Q: What does r2SCAN+rVV10 give for Na$_3$PaHf$_2$Te$_6$ in P$\bar{1}$?
A: The convex hull distance ΔE$_{hull}$ is 53 meV/atom, the cohesive energy is 4.23 eV per atom, the density of states at the Fermi level is 0.24 per eV per atom, the γ$_{band}$ is 6.8 mJ/(mol K²), the D$_{calc}$ is 6.88 g/cm³ and the ΔE$_f$ with SOC is -0.996 eV per atom.

Q: What does PET-MAD corrected by r2SCAN, by thermodynamic integration give for YZr$_4$N$_4$ in I4/m?
A: The enthalpy of fusion from a DFT-corrected potential is 391.5 kJ/mol, the relative volume change upon melting from a DFT-corrected interatomic potential is 14.7 % and the T$_m$ is 2612 K.